ordered Mg0.25Zn0.75Ni (No. 123) / r2SCAN / C_abs/V of a small sphere in water (400–700 nm): 25 μm²/μm³ / C_abs/V of a small sphere in water (700–1350 nm): 5.0 μm²/μm³
NbRu3P2 (No. 26) / r2SCAN / C_abs/V of a small sphere in water (400–700 nm): 9.1 μm²/μm³ / C_abs/V of a small sphere in water (700–1350 nm): 2.8 μm²/μm³
Ba4SnTeBr2 (No. 10) / r²SCAN+rVV10 / C_abs/V of a small sphere in water (400–700 nm): 13 μm²/μm³ / C_abs/V of a small sphere in water (700–1350 nm): 6.6 μm²/μm³
BaSrCu2Sb2 (P-3m1) / r²SCAN+rVV10 / C_abs/V of a small sphere in water (400–700 nm): 14 μm²/μm³ / C_abs/V of a small sphere in water (700–1350 nm): 0.87 μm²/μm³
Rh4IrPd (No. 123) / r2SCAN / C_abs/V of a small sphere in water (400–700 nm): 6.8 μm²/μm³ / C_abs/V of a small sphere in water (700–1350 nm): 1.4 μm²/μm³
Pb2Sn3Se6 (C2/m) / r²SCAN+rVV10 / C_abs/V of a small sphere in water (400–700 nm): 7.8 μm²/μm³ / C_abs/V of a small sphere in water (700–1350 nm): 3.0 μm²/μm³
Pd4Pt2Bi (No. 12) / r2SCAN / C_abs/V of a small sphere in water (400–700 nm): 16 μm²/μm³ / C_abs/V of a small sphere in water (700–1350 nm): 3.5 μm²/μm³
Y6Te3Se2S (No. 12) / r²SCAN+rVV10 / C_abs/V of a small sphere in water (400–700 nm): 29 μm²/μm³ / C_abs/V of a small sphere in water (700–1350 nm): 7.2 μm²/μm³
Ti4RhIr3 (No. 139) / r2SCAN / C_abs/V of a small sphere in water (400–700 nm): 8.9 μm²/μm³ / C_abs/V of a small sphere in water (700–1350 nm): 5.2 μm²/μm³
VNi (No. 51) / r2SCAN / C_abs/V of a small sphere in water (400–700 nm): 9.0 μm²/μm³ / C_abs/V of a small sphere in water (700–1350 nm): 3.7 μm²/μm³
LaPd5 (P6/mmm) / r2SCAN / C_abs/V of a small sphere in water (400–700 nm): 15 μm²/μm³ / C_abs/V of a small sphere in water (700–1350 nm): 4.7 μm²/μm³
La2Ni2Al (No. 71) / r2SCAN / C_abs/V of a small sphere in water (400–700 nm): 15 μm²/μm³ / C_abs/V of a small sphere in water (700–1350 nm): 4.5 μm²/μm³